First-principles data

Within PBE+U, Eu3Rh8B6 in Fmmm is found to have a total magnetic moment per formula unit of 20.81 μB.

Within LDA (VWN), Np<sub>2</sub>Ni<sub>2</sub>In in P4/mbm (remark: not the ground state) is found to have a magnetic moment of 6.94 μB per formula unit.